Simulation summary

BaSr6Ga4HfTa4O24 (space group R3)
functional: r²SCAN
net moment: 0.00 μB/formula unit

Ca2LaRuO6 (space group Pc)
functional: r²SCAN
net magnetisation per formula unit: 0.00 μ_B

Mn2Sb3O5I3 (space group P-1)
functional: r2SCAN+U+rVV10
net magnetic moment: 0.00 μB per formula unit

LuSeF (space group Pmmn)
functional: r2SCAN+rVV10
total magnetic moment: 0.00 μB per formula unit

Zn2MnPuO6 (space group C2/c)
functional: r2SCAN+U
net moment: 0.00 μB/formula unit

TiIrO3 (space group R3c)
functional: SCAN
remark: another spin order may be lower
total spin moment: 1.0 μB per formula unit

L12 Ni3Fe (space group Pm-3m)
functional: GGA-PBE
net magnetic moment: 4.81 μB/formula unit

CrFePt2 (space group Pmm2)
functional: LDA
remark: not the ground state
net magnetic moment: 6.60 μB/formula unit

Si2Se (space group Cmcm)
functional: r2SCANh
net magnetisation per formula unit: 0.00 μ_B

ScSiTe3 (space group P-1)
functional: r2SCAN+rVV10
magnetic moment: 0.00 μB/formula unit

Fr9Mn2O2F9 (space group Imm2)
functional: r2SCAN+U
total spin moment: 0.00 μB per formula unit

MnFe5Pd2 (space group Pmmm)
functional: GGA-PBEsol
remark: another spin order may be lower
magnetic moment: 17.64 μB/formula unit

SrThN2 (space group R-3m)
functional: r²SCAN
magnetic moment per formula unit: 0.00 μB

Pd3Co2AgIn2 (space group R3m)
functional: GGA-PBEsol
remark: another spin order may be lower
magnetic moment: 3.40 μB per formula unit

MgZnAs2 (space group P21/c)
functional: r2SCAN+rVV10
total spin moment: 0.00 μB per formula unit

WPd3 (space group P63/mmc)
functional: r²SCAN
magnetic moment: 0.00 μB per formula unit